DFT results

Crystal & Symmetry & Theory & Result \\
\hline
Sc2CH2 & No. 119 & vdW-DF-cx & unit cell volume 168.5 Å³; number of atoms in the cell 10 \\
Rb2GeSe3 & C2/m & CHGNet 0.3.0 (machine-learned potential) & unit cell volume (Z = 4) 882.4 Å³; volume per atom 36.77 Å³ \\
FeNbS4 & P-6m2 & PBE+D3(BJ) & unit cell volume (6 atoms) 102.8 Å³; volume per atom 17.13 Å³ \\
Bi4Al4Sc & No. 6 & r2SCAN+rVV10 & unit cell volume (Z = 8) 1842 Å³ \\
Pt5Si2 & No. 15 & r2SCAN meta-GGA & unit cell volume 424.3 Å³; number of formula units Z 4 \\
rock-salt NaCl & Fm-3m & DFT-LDA & unit cell volume 162.7 Å³; number of formula units Z 4 \\
V2Ti2ZrN5 & No. 71 & AM05 & unit cell volume (Z = 2) 191.2 Å³ \\
Pb4As3 & No. 166 & r2SCAN+rVV10 & unit cell volume (hexagonal axes) 589.3 Å³; number of formula units Z 3 \\
MgNi3P4O14 & No. 14 & r2SCAN+U & unit cell volume (Z = 2) 460.7 Å³ \\
Co8N & No. 225 & MACE-MPA-0 (machine-learned potential) & unit cell volume 372.2 Å³; number of atoms in the cell 36 \\
Cu6CoPt & No. 123 & PET-OMat-S (machine-learned potential) & unit cell volume 98.00 Å³; number of atoms in the cell 8 \\
MoNb2O6 & No. 33 & HSE06 hybrid DFT & unit cell volume 417.6 Å³; number of atoms in the cell 36 \\
Rh2KAs2 & No. 139 & r2SCAN meta-GGA & unit cell volume (10 atoms) 214.4 Å³; volume per atom 21.44 Å³ \\
NbZr2 & No. 129 & r2SCAN meta-GGA & unit cell volume 129.1 Å³; number of atoms in the cell 6 \\
Ti6C3S2 & No. 12 & DFT (PBEsol) & unit cell volume 282.1 Å³; number of atoms in the cell 22 \\
Sc3N2H2 & No. 166 & DFT (PBE) & unit cell volume (hexagonal axes) 217.1 Å³; number of formula units Z 3 \\